DFT-r2SCAN gives MoTi₂Ge in P4/mmm, #123 an unscreened plasma energy of the conduction electrons of 3.86 eV, a smallest eigenvalue of the unscreened plasma frequency tensor of 3.60 eV, a lowest volume plasmon energy Ep of 19.12 eV, a solar absorptance of an opaque sample of 42 %, a visible transmittance T_vis at a film thickness of 10 nm of 16 % and a bandwidth of hyperbolic dispersion of 0.00 eV.
HSE06 with spin-orbit coupling where it matters, at 300 K predicts that ilmenite CdTiO3 in R-3 has a density of states effective mass for electrons mde with the HSE06 hybrid functional of 7.75 m_0.
r²SCAN+rVV10 predicts that SnSr₃Se₂S₂ in P3₁, #144 has a formation enthalpy of -1.94 eV/atom.
r²SCAN+rVV10 predicts that Bi₂RhSr₆ in P6̄2m, #189 has a Vzz at the Bi nucleus of -0.86 ×10²¹ V/m², a quadrupole asymmetry parameter for bismuth of 0.00, a magnitude of CQ(Bi) of 8.81 MHz and a highest NQR transition frequency for Bi of 1.47 MHz.
DFT-r2SCAN predicts that AlMnCrNb in F4̄3m, #216 has a DOS at the Fermi level of 0.024 per eV per atom.
DFT-HSE06 predicts that LiSi₄Te in P3̄m1, #164 has a calculated Eg^dir of 0.40 eV.
optB86b-vdW predicts that C₁₆H₈N₂ in P1̄, #2 has a hole effective mass mh* harmonically averaged over directions of 3.054 m_0.
DFT-r2SCAN gives NiCuYP₂ in I4̄m2, #119 (on the lattice of CaCuNiP2) a mean density of states in a window of roughly ±0.2 eV centred on EF of 0.420 states/eV per atom, an orientationally averaged unscreened plasma frequency of 3.776 eV, a Drude ħω_p (ab-plane component) of 3.506 eV, an ωp ∥ c of 4.266 eV, a ρ0λ averaged over transport directions of 15.15 10⁻¹⁶ Ω m² and an ab-plane ρ × λ of 20.49 10⁻¹⁶ Ω m².